Computed values

| formula | symmetry | theory | result |
|---|---|---|---|
| antifluorite Be<sub>2</sub>Si | - | r2SCAN+D3(BJ) | unit cell volume 145.5 Å³; number of formula units Z 4 |
| ordered Mg<sub>0.5</sub>Zn<sub>0.5</sub>CN<sub>2</sub> | P2/m | DFT (LDA) | unit cell volume 82.21 Å³; number of atoms in the cell 8; volume per atom 10.28 Å³ |